DFT results

We ran DFT-r2SCAN on pyrochlore Gd2Mn2O7(211) (remark: with the H2O split) and found that its energy change upon H2O adsorption on a metal or metalloid ion is -3.03 eV. When triclinic Ce8Pt2ZrO20(310) (P1) (on: cation) is calculated with r2SCAN+U (remark: with the H2O split), the energy change upon H2O adsorption on a metal or metalloid ion is -1.85 eV and the relative energy of adsorption ΔE_ad(H2O) − ΔE_ad(NH3) at a surface metal or metalloid ion is 0.45 eV.